Calculated properties

## CsCl-type AuCs
LDA results
unit-cell volume (Z = 1): 66.85 Å³

## SnPbBa2O6 in P4/mmm
SevenNet-l3i5 (machine-learned potential) results
cell volume (10 atoms): 156.4 Å³
volume per atom: 15.64 Å³

## Mo7Nb in I4/mmm
r²SCAN results
unit-cell volume (Z = 2): 254.5 Å³

## InMg2LiSb4 in Pc
r²SCAN results
unit cell volume: 460.0 Å³
number of formula units Z: 2
volume per atom: 28.75 Å³

## Ba10K2Si4O19 in P4/m
r²SCAN results
cell volume V (35 atoms): 600.6 Å³

## CuBa5C2O2 in C2/m
r²SCAN results
unit cell volume (Z = 12): 3571 Å³

## ZrNiAl-type SnAgEr
SevenNet-l3i5 (machine-learned potential) results
unit cell volume: 211.8 Å³
number of atoms in the cell: 9
volume per atom: 23.53 Å³

## rhombohedral Al4C3
r²SCAN results
cell volume (hexagonal axes): 240.6 Å³
number of atoms in the cell: 21

## BaP3 in C2/m
r²SCAN results
conventional cell volume (Z = 4): 394.6 Å³

## Ga2Ni4TiSc in Amm2
SevenNet-0 (machine-learned potential) results
unit cell volume (Z = 2): 223.4 Å³

## Cd2Si2P3I3 in Cm
LDA results
conventional cell volume (20 atoms): 475.1 Å³

## NbIrPb in F-43m
HSE results
unit-cell volume: 245.0 Å³
number of atoms in the cell: 12

## Pd2Ni2GeSi3 in Pm
GGA-PBEsol results
cell volume: 108.7 Å³
number of atoms in the cell: 8
volume per atom: 13.59 Å³

## BaMnPb in P4/nmm
r²SCAN results
unit-cell volume (Z = 2): 193.6 Å³
volume per atom: 32.27 Å³

## YSbO3 in R3m
LDA results
volume of the conventional unit cell (hexagonal axes, Z = 3): 251.5 Å³
volume per atom: 16.77 Å³

## Eu2H3Br in P-3m1
r²SCAN results
unit cell volume: 101.0 Å³
number of formula units Z: 1
volume per atom: 16.84 Å³